First-principles data

| Crystal | Symmetry | Theory | Result |
|---|---|---|---|
| Mo2O3 (molybdenum(III) oxide) | R-3c | r²SCAN+U | spin-spiral energy gain over the lowest collinear state 0.0 meV per magnetic atom; proportion of the spin-twist energy penalty cancelled by competing interactions 0.00 %; angular deviation δθ from collinearity for the nearest twisted spin pair in the magnetic spiral 0.00 °; spin-spiral rotation angle per unit length 0 ° per nm |
| RuRaO4 | I4_1/amd | r2SCAN | spin-spiral energy gain over the lowest collinear state 1.3 meV per magnetic atom; spin-spiral rotation angle per unit length 333 ° per nm; pitch length of the magnetic spiral 11 angstrom; angular deviation δθ from collinearity for the nearest twisted spin pair in the magnetic spiral 66 ° |